r²SCAN predicts that Ga2AgBa5 (space group I4/mcm, tetragonal) has a free-carrier plasma energy without interband screening of 1.64 eV, a minimum unscreened ħω_p over polarizations of 1.52 eV, a first (lowest) plasmon energy of 8.50 eV, a localized surface plasmon resonance quality factor −ε_1/ε_2 at 633 nm of 0.78, a total solar absorptance of an opaque surface of 45 % and a VLT (10 nm film) of 49 %.

r2SCAN+rVV10 predicts that the (11-20) surface of Zn5Se4S (space group R3m) has a VBM depth below vacuum of 6.01 eV.

r²SCAN predicts that ScPd5Se (space group P4/mmm) has a principal component of the electric field gradient at the scandium site of 0.02 ×10²¹ V/m², a principal component of the electric field gradient at the selenium site of 7.01 ×10²¹ V/m² and an electric field gradient asymmetry η at the selenium nucleus of 0.00.

HSE12 predicts that Zn4CdMgSe2Te4 (space group C222, orthorhombic) has an average electron effective mass of 0.14 mₑ.

PET-MAD-S 1.6 (machine-learned potential) gives Ba2CaSnSe2S2 (space group P2/m) a formation enthalpy of -1.87 eV per atom.

r2SCAN+rVV10 gives SnIn2HgBr4 (space group C2/m, monoclinic) a computed bandgap energy of 1.07 eV.

r²SCAN predicts that Li2Cs2GeO4 (space group P-1, triclinic) has a bulk modulus divided by modulus of rigidity of 1.98, a speed of sound (longitudinal) of 3.81 km s⁻¹, a transverse sound velocity of 2.10 km s⁻¹, an average sound velocity of 2.34 km s⁻¹, a Debye temperature T_D of 272 K and a minimum lattice thermal conductivity of 0.68 W m⁻¹ K⁻¹.

r2SCAN+D3(BJ)+SOC gives the (001) surface of LaPdIn2 (space group Cmcm) (7.5 Å film) (remark: doubtful: it includes the strain energy of another functional's geometry) a γ_surf of 1.33 J/m^2.

r2SCAN+rVV10 predicts that NbCs3Se4 (space group Pnma, orthorhombic) has a square root of the a-axis mean-square displacement of Cs at 298 K of 0.172 Å, a root-mean-square displacement of cesium atoms along b at 298 K of 0.207 Å, an rms displacement of Cs along c at 298 K of 0.170 Å, a square root of the a-axis mean-square displacement of Nb at 298 K of 0.129 Å, a root-mean-square displacement of niobium atoms along b at 298 K of 0.157 Å and an rms displacement of Nb along c at 298 K of 0.127 Å.

r²SCAN gives IrAl4Ge (space group I41/amd) an Ir 5d orbital occupancy per atom of 8.3, a normalized first moment of the occupied Ir 5d projected density of states about E_F of -3.47 eV, an Al 3p orbital occupancy per atom of 1.9, a normalized first moment of the occupied Al 3p projected density of states about E_F of -4.10 eV, a Ge 4s orbital occupancy per atom of 1.3 and a normalized first moment of the occupied Ge 4s projected density of states about E_F of -8.97 eV.

GGA-PBEsol gives Pd5Ti3 (space group P4/mmm, tetragonal) ((001) in-plane biaxial strain of -1.5%) a DOS within ~0.2 eV of E_F of 0.736 states/eV per atom, an E_strain of 5.876 meV per atom and a mean biaxial stress (tension positive) of -3.995 GPa.

r²SCAN gives Al4Co5Sc (space group P4/mmm, tetragonal) a DOS at E_F of 0.27 per eV per atom.

GGA-PBEsol gives the (001) surface of Sc2Te3 (space group Fddd) (12.2 Å film) a γ_surf of 0.40 J/m^2.

HSE06+D3(BJ) predicts that GeBiTe2Se (space group C2, monoclinic) ((001) in-plane biaxial strain of +0.5%) has a computed bandgap energy of 0.44 eV.

r2SCAN+rVV10 gives the cubic PrHg(111)/monoclinic CaGa4O7(100) interface a minimum distance across the interface d_min of 2.44 Å and an interface dipole Δ of -1.24 eV.

r2SCAN+rVV10 predicts that GaCaBa2Te5 (space group Cmc21, orthorhombic) has an electron effective mass along [100] of 0.64 mₑ, a b-axis electron effective mass of 0.76 mₑ and an electron effective mass m_e* along the c direction of 0.80 mₑ.